First-principles data

non-crystalline Sn9Ge30Te61 by r2SCAN with HSE06's shift (remark: a learned potential made the glass) => refractive index at 1550 nm 4.709
non-crystalline Ge22P15Se32S31 by r2SCAN with HSE06's shift (remark: a learned potential made the glass) => refractive index at 1550 nm 2.350
non-crystalline Si16Sb12Te49S23 by r2SCAN with HSE06's shift (remark: a learned potential made the glass) => refractive index at 1550 nm 3.224
amorphous Ge44Si22Se34 by r2SCAN with HSE06's shift (remark: a learned potential made the glass) => refractive index at 1550 nm 3.825
non-crystalline Ge46Se54 by r2SCAN with HSE06's shift (remark: a learned potential made the glass) => refractive index at 1550 nm 3.216
non-crystalline Si37Se63 by r2SCAN with HSE06's shift (remark: a learned potential made the glass) => refractive index at 1550 nm 2.210
non-crystalline As5Te88Se7 by r2SCAN with HSE06's shift (remark: a learned potential made the glass) => refractive index at 1550 nm 5.029
amorphous As19Si18Sb5Se58 by r2SCAN with HSE06's shift (remark: a learned potential made the glass) => refractive index at 1550 nm 2.459
amorphous As27Ge22Te51 by r2SCAN with HSE06's shift (remark: a learned potential made the glass) => refractive index at 1550 nm 4.299
non-crystalline Si33Se67 by r2SCAN with HSE06's shift (remark: a learned potential made the glass) => refractive index at 1550 nm 2.101
amorphous Ge25Se70S5 by r2SCAN with HSE06's shift (remark: a learned potential made the glass) => refractive index at 1550 nm 2.380
non-crystalline Si11Se39S50 by r2SCAN with HSE06's shift (remark: a learned potential made the glass) => refractive index at 1550 nm 2.157
non-crystalline Ge5Se95 by r2SCAN with HSE06's shift (remark: a learned potential made the glass) => refractive index at 1550 nm 2.599
non-crystalline Ge25Sb5Se70 by r2SCAN with HSE06's shift (remark: a learned potential made the glass) => refractive index at 1550 nm 2.516
non-crystalline Ge31Sb34Te35 by r2SCAN with HSE06's shift (remark: a learned potential made the glass) => refractive index at 1550 nm 5.149